Simulation summary

| Formula | Symmetry | Case | Functional | Remark | Result |
|---|---|---|---|---|---|
| tetragonal BaFeRhAs2 | I-4m2, no. 119 | - | DFT-r2SCAN | - | mean density of states in a window of roughly ±0.4 eV centred on EF 0.519 states/eV per atom |
| orthorhombic V11Ni | Immm, no. 71 | - | DFT-PBEsol | doubtful: the average over energy may be far from the value at the Fermi level itself, and can even change the other way | mean density of states in a window of roughly ±0.4 eV centred on EF 1.229 states/eV per atom |
| orthorhombic CaMgAgAuZn | C2221, no. 20 | - | r2SCAN+D3(BJ)-ATM+SOC | - | mean density of states in a window of roughly ±0.4 eV centred on EF 0.418 states/eV per atom; ΔE_mix vs. I-4m2 CaMgAu2Zn and I-4m2 CaMgAg2Zn -3.711 meV per atom |
| trigonal Ca2Ni3CuSiGe | P3m1, no. 156 | 1/1 SL | DFT-HSE06 | - | mean density of states in a window of roughly ±0.4 eV centred on EF 0.381 states/eV per atom |
| tetragonal ordered Ta0.5Nb0.5Zn2Tl | P4/mmm, no. 123 | 2/2 SL | DFT-PBEsol | - | mean density of states in a window of roughly ±0.4 eV centred on EF 0.312 states/eV per atom |
| AgCu2GaS4 | I-42m | - | SOGGA11 | - | mean density of states in a window of roughly ±0.4 eV centred on EF 0.625 states/eV per atom |
| trigonal Ta2WSe4Te2 | P3m1, no. 156 | As-for-Se substitution (AsSe) (site 2 of 4), 1 of 16 replaced | r2SCAN+SOC | doubtful: the cell's symmetry or starting geometry may have kept it from a lower structure | mean density of states in a window of roughly ±0.4 eV centred on EF 0.495 states/eV per atom |
| cubic ZrCoNiZn | F-43m, no. 216 | - | DFT (LDA) | - | mean density of states in a window of roughly ±0.4 eV centred on EF 0.750 states/eV per atom |
| A15 V3Pd | - | Sn-for-vanadium substitution (Sn(V)), 1 of 24 replaced | DFT-r2SCAN | - | mean density of states in a window of roughly ±0.4 eV centred on EF 1.160 states/eV per atom |
| monoclinic La2Rh2In3 | C2/m, no. 12 | Ga-for-In substitution (GaIn) (next to 2 In, 6 La and 4 Rh), dopant: Ga, 8.33% | r2SCAN+SOC | - | mean density of states in a window of roughly ±0.4 eV centred on EF 0.605 states/eV per atom |
| tetragonal FePt3 | P4/mmm, no. 123 | Mn-for-Fe substitution (MnFe), 1 of 8 replaced | DFT-r2SCAN | - | mean density of states in a window of roughly ±0.4 eV centred on EF 0.701 states/eV per atom; spin polarization near the Fermi level -4.58 %; total magnetic moment per cell 0.194 μ_B; largest on-site spin moment 4.226 μ_B |
| orthorhombic Pd4CrCu11 | Ama2, no. 40 | two widely spaced dopants | DFT-PBEsol | - | mean density of states in a window of roughly ±0.4 eV centred on EF 0.445 states/eV per atom; spin polarization near the Fermi level 29.01 %; total magnetic moment per cell 6.596 μ_B; largest on-site spin moment 2.935 μ_B; energy change ΔE on forming the pair from isolated defects -0.003 eV |
| orthorhombic Au8In2SnPbSb4 | Cmmm, no. 65 | sheared by +3% between the [100] and [010] axes | DFT-r2SCAN | - | mean density of states in a window of roughly ±0.4 eV centred on EF 0.412 states/eV per atom; energy difference ΔE with respect to the unstrained lattice 0.099 meV per atom; shearing stress 0.045 GPa |
| monoclinic ordered Sn0.125Ge0.75Si0.125 | Cm, no. 8 | - | DFT-r2SCAN | - | mean density of states in a window of roughly ±0.4 eV centred on EF 0.044 states/eV per atom |
| tetragonal Ta8Ru3Zn | P4/mmm, no. 123 | - | DFT (LDA) | - | mean density of states in a window of roughly ±0.4 eV centred on EF 0.749 states/eV per atom |
| Ru2C | Pnnm | - | AM05 | - | mean density of states in a window of roughly ±0.4 eV centred on EF 0.925 states/eV per atom |
| monoclinic ordered Cd0.75Hg0.25SnS | Cm, no. 8 | +1% uniaxial strain parallel to [001] | DFT-HSE06 | - | mean density of states in a window of roughly ±0.4 eV centred on EF 0.154 states/eV per atom; energy difference ΔE with respect to the unstrained lattice 0.224 meV per atom; tension-positive uniaxial stress 0.270 GPa |
| trigonal ZrNb2ReS8 | P3m1, no. 156 | - | HSE06+D3(BJ) | - | mean density of states in a window of roughly ±0.4 eV centred on EF 0.403 states/eV per atom |
| monoclinic HfTi2Zn2Al2 | C2/m, no. 12 | under biaxial strain of +1.5% in the (001) plane | r2SCAN+SOC | doubtful: the average over energy may be far from the value at the Fermi level itself, and can even change the other way | mean density of states in a window of roughly ±0.4 eV centred on EF 0.700 states/eV per atom |
| tetragonal Pd5Ag2Te | I4mm, no. 107 | Br-for-Te substitution (BrTe), 1 of 4 replaced | DFT-HSE06 | - | mean density of states in a window of roughly ±0.4 eV centred on EF 0.312 states/eV per atom |
| tetragonal GeSiC | I41md, no. 109 | (110)-oriented surface, thickness t = 5.9 Å | rev-vdW-DF2 | - | mean density of states in a window of roughly ±0.4 eV centred on EF 0.360 states/eV per atom |
| hexagonal Nb12Al5SiC6 | P-62m, no. 189 | - | MS0 | - | mean density of states in a window of roughly ±0.4 eV centred on EF 0.351 states/eV per atom; ΔE_mix vs. P63/mmc Nb2AlC and P63/mmc Nb2SiC 5.907 meV per atom |
| orthorhombic Pt2CoPdNi4Si4 | Amm2, no. 38 | under biaxial strain of -1% in the (001) plane | optB86b-vdW | - | mean density of states in a window of roughly ±0.4 eV centred on EF 0.340 states/eV per atom |
| BaTeS2 | P4mm | - | DFT-PBEsol | - | mean density of states in a window of roughly ±0.4 eV centred on EF 0.174 states/eV per atom; largest normal-mode wavenumber at the simulation cell's Brillouin-zone center 257.8 cm^-1 |
| ZrCoGe | Pnma | +1% biaxial strain in the (001) plane | WC | - | mean density of states in a window of roughly ±0.4 eV centred on EF 0.728 states/eV per atom |
| Mn3Ag5 | P2/m | - | DFT-HSE06 | - | mean density of states in a window of roughly ±0.4 eV centred on EF 0.287 states/eV per atom; largest on-site spin moment 4.524 μ_B |
| tetragonal GaSiTe4 | I-4, no. 82 | I-for-Te substitution (ITe), 1 of 20 replaced | DFT-HSE06 | - | mean density of states in a window of roughly ±0.4 eV centred on EF 0.549 states/eV per atom |
| monoclinic Ni3Al8 | C2/m, no. 12 | - | DFT (LDA) | - | mean density of states in a window of roughly ±0.4 eV centred on EF 0.483 states/eV per atom |
| monoclinic ZnGePAs | Cm, no. 8 | - | vdW-DF-cx | - | mean density of states in a window of roughly ±0.4 eV centred on EF 0.107 states/eV per atom |
| trigonal ordered PtSe1.6Te0.4 | P3m1, no. 156 | P-for-Se substitution (PSe) (site 2 of 8), 1 of 32 replaced | rVV10 | - | mean density of states in a window of roughly ±0.4 eV centred on EF 0.341 states/eV per atom |
| trigonal ordered HfSe1.75Te0.25 | P3m1, no. 156 | - | optB88-vdW | - | mean density of states in a window of roughly ±0.4 eV centred on EF 0.173 states/eV per atom |
| Zr2Ti4VN7 | Imm2 | C substituting for N (site 2 of 7), 14.3% C | DFT-r2SCAN | - | mean density of states in a window of roughly ±0.4 eV centred on EF 0.432 states/eV per atom |